{"compound": "orthorhombic Er2Ni2Pb", "space_group": "Cmmm", "method": "r²SCAN", "V_zz at the Ni nucleus [×10²¹ V/m²]": 6.55, "EFG asymmetry parameter η at the Ni site": 0.05, "abs(C_Q) for Ni [MHz]": 25.7, "max. NQR freq. (Ni) [MHz]": 12.8, "V_zz at the Pb nucleus [×10²¹ V/m²]": -25.7, "EFG asymmetry parameter η at the Pb site": 0.67}